First-principles data

formula, space group, system, theory, result
gamma′-Fe4N, Pm-3m, "(110) surface, ending in half a plane of Fe over Fe2N", r2SCAN, tensile surface stress τ averaged over in-plane directions -0.3 N/m
Ru4MoNb3Li3Ge4, R3m, pair: Mo Nb, a learned potential, "energy cost of the most favorable two-atom site exchange from a machine learning interatomic potential, in cells relaxed by that potential and not by DFT -0.22 eV; MLIP energy of the most stable alternative ordering relative to the crystal (smallest cells, or any cell if clearly below the crystal, relaxed with the MLIP but not DFT) -5 meV/atom"
Ga5CuPtLa, Imm2, -, r2SCAN, avg. Bader vol. (La) 22.6 Å^3; avg. Bader vol. (Pt) 23.6 Å^3; avg. Bader vol. (Cu) 15.5 Å^3; avg. Bader vol. (Ga) 16.6 Å^3
InScF4, C2/c, "O dopant on a F site (O_{F}), crystallographic site 8f, atomic coordinates (0.21, 0.46, 0.69)", r2SCAN with HSE06 band edges, zero-phonon line for electron capture in charge state 0 2.53 eV; relaxation energy for electron capture in charge state 0 1.30 eV; average phonon energy for electron capture in charge state 0 44 meV; lower-bound estimate of the Huang–Rhys parameter S for electron trapping in charge state 0 29.9; configuration-coordinate crossing-point barrier for electron capture by the 0 charge state 0.29 eV; peak photon energy emitted if electron capture by the 0 charge state is radiative 1.23 eV